Simulation summary

1. SrCoCuZn [R3m]: r2SCAN unit-cell volume (hexagonal axes) 249.3 Å³, number of formula units Z 3, volume per atom 20.78 Å³
2. Be2Cd2STe3 [Pmm2]: PBEsol unit-cell volume 203.0 Å³, number of formula units Z 1
3. InLiO [C2/m]: r2SCAN unit-cell volume 392.3 Å³, number of atoms in the cell 24, volume per atom 16.35 Å³
4. Cs2LiIr(CN)6 [Fm-3m]: r2SCAN unit-cell volume 1231 Å³, number of formula units Z 4
5. K5Na3Br8 [R-3m]: r²SCAN+rVV10 unit-cell volume (hexagonal axes) 1508 Å³, number of formula units Z 3, volume per atom 31.41 Å³
6. CoPd3 [Pm-3m]: PET-OMat-S (machine-learned potential) unit-cell volume (Z = 1) 57.63 Å³
7. AgAlGe2As4 [I-4]: r2SCAN unit-cell volume (Z = 2) 375.8 Å³
8. AuMg4 [I4/mmm]: PBEsol unit-cell volume (10 atoms) 201.5 Å³
9. ordered W1.5Mo1.5Al [P-4m2]: PET-OMat-S (machine-learned potential) unit-cell volume (8 atoms) 124.7 Å³
10. Ba3Fe3Ge2NbO14 [P321]: HSE06 unit-cell volume 343.8 Å³, number of atoms in the cell 23, volume per atom 14.95 Å³
11. Rb2Zr3Te6 [C2/m]: r2SCAN unit-cell volume (Z = 2) 779.2 Å³
12. UAu2 [P6/mmm]: r2SCAN (remark: not the ground state; doubtful: it relaxed to a cell whose proportions differ from the given one's by over 8%) unit-cell volume 63.41 Å³, number of formula units Z 1
13. Ru4GeSi3 [R3]: PBEsol unit-cell volume (hexagonal axes) 316.8 Å³, number of formula units Z 3, volume per atom 13.20 Å³
14. Nb4Zn [Fmmm]: PBEsol unit-cell volume (Z = 4) 336.9 Å³, volume per atom 16.85 Å³
15. Be2Ti2N3 [R-3m]: r2SCAN unit-cell volume (hexagonal axes, Z = 3) 172.6 Å³
16. rock-salt SnTe [Fm-3m]: PBE unit-cell volume (Z = 4) 262.2 Å³, volume per atom 32.78 Å³
17. Ba3NiNb2O9 [P-3m1]: r²SCAN+U unit-cell volume (15 atoms) 204.0 Å³
18. MgLa2CoC [P4/mmm]: LDA unit-cell volume 102.6 Å³, number of atoms in the cell 5, volume per atom 20.53 Å³
19. ordered GaSb0.25As0.75 [I-42m]: GFN1-xTB (tight binding) unit-cell volume 404.1 Å³, number of atoms in the cell 16, volume per atom 25.26 Å³
20. β-Cr2N [P-31m]: SevenNet-l3i5 (machine-learned potential) unit-cell volume 88.16 Å³, number of atoms in the cell 9
21. Li11TiBi5 [Cm]: r2SCAN unit-cell volume (Z = 2) 740.2 Å³
22. YBiO4 [P2/c]: r2SCAN unit-cell volume 157.8 Å³, number of atoms in the cell 12, volume per atom 13.15 Å³
23. tungsten digermanide [I4/mmm]: SevenNet-0 (machine-learned potential) unit-cell volume 93.08 Å³, number of formula units Z 2
24. pyrite-type PdS2 [Pa-3]: LDA unit-cell volume 196.0 Å³, number of atoms in the cell 12
25. Pt5Au4 [I4/mmm]: HSE06 unit-cell volume (Z = 2) 290.5 Å³
26. wurtzite InSb [P63mc]: AM05 unit-cell volume 141.6 Å³, number of atoms in the cell 4, volume per atom 35.41 Å³
27. SmAlSF4 [P21/c]: r²SCAN+rVV10 unit-cell volume 832.7 Å³, number of formula units Z 8
28. Y2Ga3 [Immm]: PBE unit-cell volume (10 atoms) 219.8 Å³, volume per atom 21.98 Å³
29. ordered Pd2AgZn0.5Hg0.5 [P4/mmm]: rMS-RPBEl unit-cell volume (8 atoms) 127.3 Å³
30. NiB8 [C2/m]: r2SCAN unit-cell volume 1086 Å³, number of formula units Z 16
31. B2CN2 [P3m1]: r²SCAN+rVV10 unit-cell volume (Z = 2) 87.50 Å³
32. SrFe2O6 [P-31m]: r2SCAN unit-cell volume 111.7 Å³, number of atoms in the cell 9